{"formula": "tetragonal CaLa₄Sn₁₅", "sg": "P4/mmm", "xc": "r2SCAN", "Sn 5p electron count per atom (filled states)": 2.5, "Sn 5p-band center vs. E_F (occupied states) [eV]": -2.80}
{"formula": "tetragonal CoMnSi₂Y", "sg": "I-4m2", "xc": "r2SCAN", "slope of ln(magnetic moment) vs. ln(volume)": 1.15, "bulk modulus (K) [GPa]": 127}
{"formula": "monoclinic BiO₃Sr", "sg": "C2/m", "xc": "r2SCAN shifted to the HSE06 gap", "589 nm refractive index for polarization 50° off the c-axis": 4.06, "RI at 589 nm (along b)": 4.95, "n(589 nm) at 15° from the a axis": 5.00}
{"formula": "Ca7Hf(BO3)6", "sg": "R-3", "xc": "HSE06", "calculated band-gap energy [eV]": 6.31}
{"formula": "tetragonal CuIn₄Pd", "sg": "I422", "xc": "r2SCAN", "average QTAIM atomic volume of Pd [Å^3]": 19.4, "average QTAIM atomic volume of Cu [Å^3]": 15.0, "average QTAIM atomic volume of In [Å^3]": 21.2}
{"formula": "monoclinic Al₂O₇Si₂", "sg": "P2₁/c", "xc": "r2SCAN", "volumetric mass density [g/cm3]": 3.58, "E_hull (compound itself excluded from the hull) [meV per atom]": 52, "E_coh per atom [eV atom⁻¹]": 6.41, "observed": "Al2O7Si2 (metakaolinite): density 2.6 g/cm³ (298 K)"}
{"formula": "tetragonal Fe₄PdPt₃", "sg": "P4/mmm", "case": "neutral vacant palladium site (Va_Pd), periodic cell with 32 atoms", "xc": "PBEsol", "avg. 1NN radial relaxation around the defect (+ outward, − inward) [Å]": -0.043, "largest displacement of a host atom [Å]": 0.059}
{"formula": "ZnGa2SnN4", "sg": "Pmm2", "xc": "PET-OMat-S (machine-learned potential)", "compression modulus [GPa]": 141}
{"formula": "orthorhombic ordered Hg₀.₂₅Zn₀.₇₅Te", "sg": "Pmn2₁", "xc": "the study of doping limits (r2SCAN+rVV10, against HSE06's band edges)", "p-type doping limit above the VBM [eV]": -0.59, "n-type doping limit below the CBM [eV]": 0.48}
{"formula": "ScP3O9", "sg": "Cc", "xc": "r2SCAN+rVV10", "volumetric mass density [g/cm3]": 2.77, "E_hull (compound itself excluded from the hull) [meV per atom]": 6, "E_coh per atom [eV atom⁻¹]": 5.81, "observed": "ScP3O9 (I-43d): density 2.48 g/cm³"}
{"formula": "triclinic C₈H₁₁N₅O₃", "sg": "P-1", "xc": "r2SCAN+rVV10", "energy above hull (E_hull) [meV per atom]": 142, "E_coh per atom [eV atom⁻¹]": 4.79, "volumetric mass density [g/cm3]": 1.63}
{"formula": "Sb–InGaAs₂(001) interface", "xc": "r2SCAN", "γ_int [J/m2]": 0.46}